Calculated properties

crystal & symmetry & theory & result \\
\hline
Cu4Ge4Hf2Zr & No. 71 & r2SCAN & cell volume V 340.8 Å³; number of atoms in the cell 22 \\
BaSrRhCu & R3m & r²SCAN+rVV10 & cell volume V (hexagonal axes, 12 atoms) 388.2 Å³ \\
SrCd2Ge2 & I4/mmm & PET-OMAD-S (machine-learned potential) & cell volume V 232.4 Å³; number of atoms in the cell 10 \\
Ga2Sc & No. 191 & r2SCAN & cell volume V 52.67 Å³; number of atoms in the cell 3; volume per atom 17.56 Å³ \\